{"formula": "cubic ZrO2(111) (distorted by relaxation) grown on graphene", "xc": "r²SCAN+rVV10", "remark": "this method missed its lab check", "ion-clamped dielectric constant of the film perpendicular to its plane": 5.18}
{"formula": "cubic CaF2(110) grown on rutile RuO2(100)", "xc": "r²SCAN+rVV10", "remark": "this method missed its lab check", "ion-clamped dielectric constant of the film perpendicular to its plane": 2.21}
{"formula": "monoclinic Y2SiO5(20-1) grown on bcc Nb(110)", "xc": "r²SCAN+rVV10", "remark": "this method missed its lab check", "ion-clamped dielectric constant of the film perpendicular to its plane": 3.35}
{"formula": "orthorhombic ScAlN2(010) grown on cubic Ir(100)", "xc": "r²SCAN+rVV10", "remark": "this method missed its lab check", "ion-clamped dielectric constant of the film perpendicular to its plane": 5.24}
{"formula": "cubic LaAlO3(110) grown on cubic ZrN(100)", "xc": "r²SCAN+rVV10", "remark": "carriers leaked into the film; this method missed its lab check", "ion-clamped dielectric constant of the film perpendicular to its plane": 4.48}